DFT results

We ran r2SCAN + SOC on electron carriers in trigonal Sr3Sc2TeO9 [P-3m1] and found that its Seebeck coefficient at 900 K and a carrier concentration of 1e+18 cm⁻³ is -764 μV K⁻¹, its Seebeck coefficient at 900 K and a carrier concentration of 1e+19 cm⁻³ is -566 μV K⁻¹, its Seebeck coefficient at 900 K and a carrier concentration of 1e+20 cm⁻³ is -368 μV K⁻¹ and its Seebeck coefficient at 900 K and a carrier concentration of 1e+21 cm⁻³ is -170 μV K⁻¹.
When VSiF6 [R-3] is calculated with r2SCAN+U and HSE06, the ε(0) is 4.
We ran r²SCAN on La2Rh3Si5 [Ibam] and found that its La 5d partial density of states at the Fermi level per eV per La atom is 0.53, its La 4f partial density of states at the Fermi level per eV per La atom is 0.085, its Rh 4d partial density of states at the Fermi level per eV per Rh atom is 0.52 and its Si 3p partial density of states at the Fermi level per eV per Si atom is 0.32.
We ran r2SCAN+rVV10 on PdSnS4 [C2/m] and found that its effective mass of electrons along the crystallographic b axis is 0.41 m_e, its electron effective mass along an axis tilted 2 degrees from [10−1] is 0.74 m_e and its electron mass 28° off the ab-plane normal is 1.9 m_e.
When orthorhombic K2ZnSi2O6 [C222_1] is calculated with r²SCAN, the crystal density is 3.13 g/cm3, the E_hull (compound itself excluded from the hull) is -17 meV/atom and the cohesive energy is 5.26 eV per atom.
When triclinic EuNp(PO4)2 [P-1] is calculated with r2SCAN+U, the magnetic moment at the Eu site is 6.29 μB and the magnetic moment at the Np site is 3.20 μB.
When CuNbO3 [C2/m] (+1.6% biaxial strain in the (001) plane) is calculated with r²SCAN, the lowest optical phonon frequency at Γ (imaginary shown as negative) is 35.48 cm⁻¹.
We ran r²SCAN on orthorhombic MgAu2In [Pmmn] and found that its interband imaginary permittivity ε″ at 3 eV is 6.3 and its interband imaginary permittivity ε″ at 5 eV is 3.2.
We ran GGA-PBEsol on tetragonal LaIr2B2N [I4/mmm] (+0.8% uniaxial strain along [001]) (remark: without LO-TO splitting) and found that its highest optical phonon frequency at Γ is 1092 cm⁻¹.
We ran r²SCAN on orthorhombic LuY7O12 [I2_12_12_1] and found that its ε(0) is 13.
We ran r2SCAN+rVV10 on monoclinic SbAsP2 [Cm] and found that its average on-site IFC (Sb) is 133 N/m, its average on-site IFC (As) is 129 N/m and its average on-site IFC (P) is 160 N/m.
When monoclinic Ag3As11 [Cm] is calculated with GGA-PBEsol, the lowest optical phonon frequency at Γ (imaginary shown as negative) is 38.78 cm⁻¹.